Formula; Symmetry; System; Method; Remark; Result
Co4IrTa; F-43m; -; TM; -; "average DOS within approximately ±0.2 eV of the Fermi level 1.346 states/eV per atom; spin polarization near EF -60.71 %; highest spin moment of any atom 1.500 μB"
AgMg4Zn3; R-3m; -; DFT-r2SCAN; -; "free-carrier plasma frequency 7.95 eV; rms electron group velocity at EF 12.3 ×10⁵ m/s; electrical resistivity times electron MFP 9.87 ×10⁻¹⁶ Ω m²; ωp,min 7.75 eV; largest intraband plasma frequency 8.05 eV; product of bulk resistivity and mean free path (ρ0λ) along the optimal axis 9.52 ×10⁻¹⁶ Ω m²"
fcc Co (100)/spinel MgSc2S4 (100) Schottky contact; -; -; r2SCAN+rVV10 with HSE06 band edges; this method failed a lab check: a barrier's change between two metals on one substrate; "φBn 0.531 eV; φBp 2.08 eV"
SeY3; R-3m; -; r2SCAN+rVV10; -; ΔEf -1.0 eV atom⁻¹
K2Ti2Se5; C2/c; -; r2SCAN+rVV10; -; "effective hole mass 17° away from the [10−1] direction 1.6 m0; effective hole mass parallel to b 1.6 m0; effective hole mass 9° away from the [101] direction 4.8 m0"
SnInAsSe; P3m1; -; DFT (LDA); doubtful: the gap is so narrow that the bands may be inverted; electron band mass 0.29 m0
In4IrRuSr2; Amm2; -; DFT-r2SCAN; -; "ε2 at 0.5 eV excluding the intraband (Drude) term 58; ε2 at 0.75 eV excluding the intraband (Drude) term 33; ε2 at 1 eV excluding the intraband (Drude) term 27; ε2 at 1.25 eV excluding the intraband (Drude) term 24; ε2 at 1.5 eV excluding the intraband (Drude) term 19; ε2 at 2 eV excluding the intraband (Drude) term 14"
CoF6GaTl; C2; -; r2SCAN+U; -; "energy separation between the spin-up and spin-down valence band maxima 0.51 eV; onset of opposite-spin states above the bottom of the conduction band 0.44 eV"
Co2Ge2Sc; I4/mmm; -; DFT-r2SCAN; -; bulk modulus B 120 GPa
Al5Co4Nb; P4/mmm; -; DFT (LDA); -; ΔEf -0.6 eV atom⁻¹
AsCdSbSr2; Cmc2_1; -; DFT-r2SCAN; -; volume per atom 32 Å3/atom
Ir5Ni; P4/mmm; -; DFT-HSE06; -; lowest zone-center optical phonon frequency (negative if imaginary) 83.62 cm-1
Zr2TiO6; P42/mnm; -; DFT-HSE06; -; "optical dielectric constant 4.84; optical index n 2.20; birefringence magnitude 0.129; normal-incidence reflectivity from ε∞ 0.141; high-frequency polarizability α∞ 14.5 Å³ per formula unit"
Ag6Al2Mg; P4_2/mnm; -; DFT-r2SCAN; -; "dNN(Ag–Al) 2.74 Å; dNN(Mg–Ag) 2.76 Å"
GaMg3Zn2; Cmmm; -; DFT-r2SCAN; -; ΔEf -0.1 eV atom⁻¹
GdKNaO5Ta; P4/nmm; -; DFT-r2SCAN; -; effective mass of holes in the a–b plane 0.94 m0
BCaCo2P; I4mm; -; DFT-PBEsol; -; "lowest zone-center optical phonon frequency (negative if imaginary) 189.6 cm-1; phonon contribution to the basal-plane electrical resistivity at 300 K 19.00 micro-ohm cm; phonon-limited electrical resistivity ρc at 300 K 13.34 micro-ohm cm; electron-phonon coupling strength λ 0.184; conduction-electron mean free path at 300 K 10.45 nm"
CaN2Ti; Pmmn; electron transport; r2SCAN + SOC; The undoped crystal's own electrons and holes change the coefficient by 10 μV/K or more up to 10¹⁸ per cm³ at 900 K, and the second set's often at heavier doping and lower temperature too. Those values hang on the gap, and on giving electrons and holes the same relaxation time. r2SCAN usually makes a gap too narrow. HSE06 gives these bands a gap of 1.84 eV; "thermopower S with 1e+18 carriers/cm³ at 300 K -472 uV/K; thermopower S with 1e+19 carriers/cm³ at 300 K -274 uV/K; thermopower S with 1e+20 carriers/cm³ at 300 K -87 uV/K"
Na2PtS2; Cmc2_1; -; DFT-r2SCAN; -; "hull distance 0.0 meV/atom; cohesive energy (E_coh) 3.78 eV atom⁻¹; ρ_calc 5.06 g/cm³; DFT+SOC formation energy -1.021 eV atom⁻¹"
sodium zinc antimonide; P4/nmm; -; DFT-r2SCAN; -; bulk modulus 34 GPa
C10H8I2N2Pd; C2/c; -; r2SCAN+rVV10; -; valence-band separation Ev1 − Ev2 0.06 eV
Co3Ge4Ni; Pm; -; DFT-r2SCAN; -; "shear modulus G 90 GPa; Young's modulus 225 GPa"
fcc Au (110)/cubic SrF2 (111) Schottky contact, fit 3; -; -; r2SCAN+rVV10 with HSE06 band edges; this method failed a lab check: a barrier's change between two metals on one substrate; "φBn 4.03 eV; φBp 5.04 eV"
C24H28LiN8S4Sm; I-4; -; r2SCAN+rVV10; 4f levels left out; "hull distance 163 meV/atom; ρ_calc 1.67 g/cm³"
hydrohalite (NaCl·2H2O); -; -; r2SCAN+rVV10; -; "mean atoms-in-molecules (AIM) basin volume for Na 8.4 Å3; mean atoms-in-molecules (AIM) basin volume for O 19.6 Å3; mean atoms-in-molecules (AIM) basin volume for H 2.3 Å3; mean atoms-in-molecules (AIM) basin volume for Cl 34.0 Å3"
LiCaSbCl6; P-31c; -; r2SCAN+rVV10; -; "computed Eg^dir 3.49 eV; computed E_gap with SO coupling 3.11 eV"
CsCu3KP2Rb; R-3m; 2/2 superlattice; DFT-HSE06; -; "ρ_calc 3.947 g/cm³; nearest-neighbor distance averaged over all atoms 2.748 Å; unit cell dimension a 6.056 Å; lattice parameter c 40.54 Å; mean interatomic distance between potassium and its 14 nearest neighbouring atoms 3.600 Å; mean interatomic distance between cesium and its 14 nearest neighbouring atoms 3.621 Å"
LaNi2Sb2; P4/nmm; -; DFT-r2SCAN; -; DOS at the Fermi level 0.43 per eV per atom
L21 Co2FeAl (110)/orthorhombic SrZrO3 (001) Schottky contact, fit 2; -; -; r2SCAN+rVV10 with HSE06 band edges; this method failed a lab check: a barrier's change between two metals on one substrate; "φBn 1.17 eV; φBp 4.14 eV"
Ag3S2; Fdd2; -; DFT-r2SCAN; -; "ε2 at 0.5 eV excluding the intraband (Drude) term 7.8; ε2 at 0.75 eV excluding the intraband (Drude) term 14; ε2 at 1 eV excluding the intraband (Drude) term 8.1; ε2 at 1.25 eV excluding the intraband (Drude) term 4.9; ε2 at 1.5 eV excluding the intraband (Drude) term 4.9; ε2 at 2 eV excluding the intraband (Drude) term 4.4"
amorphous Zn0.7Y0.3O0.7N0.3 on 4H-SiC; -; -; r2SCAN with hybrid band edges; "a learned potential made the glass; this method failed a lab check: barrier for electrons"; ΔEc (barrier for electrons) -1.468 eV
Fm-3m Rb2O(100) on P63/mmc MoSe2(0001), fit 2; -; -; r2SCAN+rVV10; -; "work of separation per unit area 0.393 J/m2; shortest nearest-neighbour distance across the interface 3.36 Å; interface dipole Δ -2.87 eV"